Simulation summary

GGA-PBEsol predicts that BaPt4CdB2 (space group I-42m) has a net magnetic moment per f.u. of 0.00 Bohr magnetons.
r²SCAN predicts that CeY2Cu2Al7 (space group R-3m) has a net magnetic moment per f.u. of 0.00 Bohr magnetons.
optB86b-vdW predicts that Cu2MnSnS4 (space group I-4) (remark: not the ground state) has a net magnetic moment per f.u. of 4.96 Bohr magnetons.
r2SCAN+U+rVV10 gives TiBrCl (space group Pmn21) a net magnetic moment per f.u. of 0.00 Bohr magnetons.